Calculated properties

When CsNiO2 [C2/m] (double counting: following, kelvin: 600) is calculated with PBEsol+DMFT at 600 K, paramagnetic, the gap in the paramagnetic DMFT spectral function is 1.7 eV, the maximum persistent local moment μ_loc (one Cartesian component, paramagnetic DMFT) is 1.1 μB and the largest equal-time local moment along one axis in DMFT is 1.35 μB.
When Co2TiIn [Fm-3m] (double counting: fixed, kelvin: 600) is calculated with PBEsol+DMFT at 600 K with a fixed double counting, paramagnetic, the gap in the paramagnetic DMFT spectral function is 0.0 eV, the correlation-induced mass enhancement calculated with DMFT is 2.0, the DMFT electronic specific heat coefficient per formula unit is 30.0 mJ/(mol K²), the maximum persistent local moment μ_loc (one Cartesian component, paramagnetic DMFT) is 0.5 μB and the largest equal-time local moment along one axis in DMFT is 1.60 μB.
When LuTi2Se4 [C2/m] (double counting: fixed, kelvin: 600) is calculated with PBEsol+DMFT at 600 K with a fixed double counting, paramagnetic, the gap in the paramagnetic DMFT spectral function is 0.0 eV, the correlation-induced mass enhancement calculated with DMFT is 1.8, the DMFT electronic specific heat coefficient per formula unit is 26.2 mJ/(mol K²), the maximum persistent local moment μ_loc (one Cartesian component, paramagnetic DMFT) is 0.7 μB and the largest equal-time local moment along one axis in DMFT is 1.68 μB.
We ran PBEsol+DMFT at 600 K with a fixed double counting, paramagnetic on Mn2CoCuSb2 [P-4m2] (double counting: fixed, kelvin: 600) and found that its gap in the paramagnetic DMFT spectral function is 0.0 eV, its maximum persistent local moment μ_loc (one Cartesian component, paramagnetic DMFT) is 3.7 μB and its largest equal-time local moment along one axis in DMFT is 3.83 μB.
We ran PBEsol+DMFT at 600 K with a fixed double counting, paramagnetic on Th2MnAl4 [Cmcm] (double counting: fixed, kelvin: 600) and found that its gap in the paramagnetic DMFT spectral function is 0.0 eV, its maximum persistent local moment μ_loc (one Cartesian component, paramagnetic DMFT) is 3.4 μB and its largest equal-time local moment along one axis in DMFT is 3.57 μB.
When cobalt dioxide (CoO2) [Pbcn] (double counting: following, kelvin: 600) is calculated with PBEsol+DMFT at 600 K, paramagnetic, the gap in the paramagnetic DMFT spectral function is 0.0 eV, the correlation-induced mass enhancement calculated with DMFT is 1.6, the DMFT electronic specific heat coefficient per formula unit is 17.1 mJ/(mol K²), the maximum persistent local moment μ_loc (one Cartesian component, paramagnetic DMFT) is 0.5 μB and the largest equal-time local moment along one axis in DMFT is 1.51 μB.
When NiCo2FeSe4 [I-42m] (double counting: fixed, kelvin: 600) is calculated with PBEsol+DMFT at 600 K with a fixed double counting, paramagnetic, the gap in the paramagnetic DMFT spectral function is 0.0 eV, the maximum persistent local moment μ_loc (one Cartesian component, paramagnetic DMFT) is 2.7 μB and the largest equal-time local moment along one axis in DMFT is 2.94 μB.
When CdRhO3 [R-3] (double counting: following, kelvin: 600) is calculated with PBEsol+DMFT at 600 K, paramagnetic, the gap in the paramagnetic DMFT spectral function is 0.0 eV, the correlation-induced mass enhancement calculated with DMFT is 1.5, the DMFT electronic specific heat coefficient per formula unit is 12.5 mJ/(mol K²), the maximum persistent local moment μ_loc (one Cartesian component, paramagnetic DMFT) is 0.4 μB and the largest equal-time local moment along one axis in DMFT is 1.36 μB.
We ran PBEsol+DMFT at 600 K with a fixed double counting, paramagnetic on MnPdAs [P4/nmm] (double counting: fixed, kelvin: 600) and found that its gap in the paramagnetic DMFT spectral function is 0.0 eV, its maximum persistent local moment μ_loc (one Cartesian component, paramagnetic DMFT) is 3.8 μB and its largest equal-time local moment along one axis in DMFT is 3.90 μB.
We ran PBEsol+DMFT at 600 K with a fixed double counting, paramagnetic on LiCo4Se4 [Pmm2] (double counting: fixed, kelvin: 600) and found that its gap in the paramagnetic DMFT spectral function is 0.0 eV, its correlation-induced mass enhancement calculated with DMFT is 2.1, its DMFT electronic specific heat coefficient per formula unit is 81.7 mJ/(mol K²), its maximum persistent local moment μ_loc (one Cartesian component, paramagnetic DMFT) is 0.9 μB and its largest equal-time local moment along one axis in DMFT is 1.71 μB.
We ran PBEsol+DMFT at 600 K, paramagnetic on spinel CoFe2O4 [Fd-3m] (double counting: following, kelvin: 600) and found that its gap in the paramagnetic DMFT spectral function is 4.3 eV, its maximum persistent local moment μ_loc (one Cartesian component, paramagnetic DMFT) is 4.7 μB and its largest equal-time local moment along one axis in DMFT is 4.76 μB.
When CaMnCoSi2 [P4/nmm] (double counting: fixed, kelvin: 600) is calculated with PBEsol+DMFT at 600 K with a fixed double counting, paramagnetic, the gap in the paramagnetic DMFT spectral function is 0.0 eV, the maximum persistent local moment μ_loc (one Cartesian component, paramagnetic DMFT) is 2.6 μB and the largest equal-time local moment along one axis in DMFT is 3.03 μB.
When FeCoGaSi [F-43m] (double counting: fixed, kelvin: 600) is calculated with PBEsol+DMFT at 600 K with a fixed double counting, paramagnetic, the gap in the paramagnetic DMFT spectral function is 0.0 eV, the correlation-induced mass enhancement calculated with DMFT is 1.6, the DMFT electronic specific heat coefficient per formula unit is 8.1 mJ/(mol K²), the maximum persistent local moment μ_loc (one Cartesian component, paramagnetic DMFT) is 0.3 μB and the largest equal-time local moment along one axis in DMFT is 1.66 μB.